Simulation summary

Task: estimate the MS1 result for Ti_Y in Ag₂YSi₂ [I4/mmm] (substitution level 1/5) (remark: doubtful: it includes the strain energy of another functional's geometry).
Answer: ΔE_sub 2.5 eV

Task: estimate the rVV10 result for As substituting for S in InGaSSe [C2/m] (1 in 6).
Answer: ΔE_sub 1.8 eV

Q: What does PBEsol give for Cl_Se in ZnCdSSe [Pmn2₁] (substitution level 1/8)?
A: The ΔE_sub is 0.9 eV.

Task: estimate the r2SCAN+rVV10 result for Zn substituting for Cu in ZrCuGeAs [P4/nmm] (1 in 8) (remark: doubtful).
Answer: ΔE_sub 0.5 eV

Q: What does PET-OMat-S (machine-learned potential) give for Zr substituting for Pt (site 2 of 2) in D022 VPt3 [I4/mmm] (1 in 27)?
A: The ΔE_sub is -1.1 eV.

Q: What does MACE-MPA-0 (machine-learned potential) give for Bi substituting for Zr in Zr3O [P6322] (1 in 18)?
A: The ΔE_sub is 0.8 eV.

Task: estimate the LDA result for B_Ge in Ag₂GeSeTe₂ [Cm] (substitution level 1/6) (remark: doubtful: it includes the strain energy of another functional's geometry).
Answer: ΔE_sub 0.9 eV

Task: estimate the BLYP result for Ca_Mg in AgAuMg₂ [P4/mmm] (substitution level 1/16) (remark: doubtful: it includes the strain energy of another functional's geometry).
Answer: ΔE_sub 0.0 eV

Task: estimate the r2SCAN+SOC result for Mo_Nb in Nb₂TaC₂ [R3̄m] (substitution level 1/14) (remark: doubtful: it includes the strain energy of another functional's geometry).
Answer: ΔE_sub 1.0 eV

Task: estimate the TM result for Tl_In in chalcopyrite InAgSe₂ (substitution level 1/8) (remark: doubtful: it includes the strain energy of another functional's geometry).
Answer: ΔE_sub 1.0 eV

Task: estimate the optB88-vdW result for Bi substituting for Pt in fluorite-type PtAl2 [Fm-3m] (1 in 16) (remark: doubtful: it includes the strain energy of another functional's geometry).
Answer: ΔE_sub 3.1 eV

Q: What does r2SCAN+D4 give for Te_I (2-fold site) in Cd₃SbClI₂ [Pm] (substitution level 1/8) (remark: doubtful: it includes the strain energy of another functional's geometry)?
A: The ΔE_sub is 1.6 eV.

Task: estimate the LDA result for Pb_Sn in PtSnHfS₆ [P3m1] (substitution level 1/4) (remark: doubtful: it includes the strain energy of another functional's geometry).
Answer: ΔE_sub 1.4 eV

Task: estimate the SevenNet-l3i5+D3(BJ) (machine-learned potential) result for Sn_As in AlGa₇P₆As₂ [Cmm2] (substitution level 1/4).
Answer: ΔE_sub 1.0 eV

Q: What does vdW-DF-cx give for N_C in GaTi₂C MAX phase (substitution level 1/8) (remark: doubtful: it includes the strain energy of another functional's geometry)?
A: The ΔE_sub is -2.7 eV.

Task: estimate the LDA result for In_Pd in Zn₂CuPd [P4/mmm] (substitution level 1/8) (remark: doubtful: it includes the strain energy of another functional's geometry).
Answer: ΔE_sub 1.8 eV

Q: What does r2SCAN+rVV10 give for P_O (next to 1 W) in huanzalaite (WMgO₄) (substitution level 1/16) (remark: doubtful: it includes the strain energy of another functional's geometry)?
A: The ΔE_sub is 7.5 eV.

Q: What does PBEsol give for Pb_Sn in SnGe₄SSe₄ [R3m] (substitution level 1/4)?
A: The ΔE_sub is -0.1 eV.

Task: estimate the rVV10 result for Sc_Ti in Sn₂TiS₂Se₄ [P3̄m1] (substitution level 1/4) (remark: doubtful).
Answer: ΔE_sub -1.0 eV

Q: What does MACE-MPA-0 (machine-learned potential) give for Se_I (5-fold site) in CaCsI₃ [Cmcm] (substitution level 1/18)?
A: The ΔE_sub is 1.1 eV.

Q: What does PBEsol give for As substituting for P in Hf2NiP [P-1] (1 in 8)?
A: The ΔE_sub is 0.8 eV.

Task: estimate the r2SCAN+SOC result for Se_Te (8-fold site) in Ni₆GeTe₂ [I4mm] (substitution level 1/8) (remark: doubtful: it includes the strain energy of another functional's geometry).
Answer: ΔE_sub -0.2 eV

Task: estimate the MS-B86bl result for Mn_Ir in Al₃IrMg₂ [R3̄m] (substitution level 1/8) (remark: doubtful: it includes the strain energy of another functional's geometry).
Answer: ΔE_sub 1.4 eV

Task: estimate the PBEsol result for Zn_Bi in trirutile-type Bi₂MgO₆ (substitution level 1/8).
Answer: ΔE_sub 4.0 eV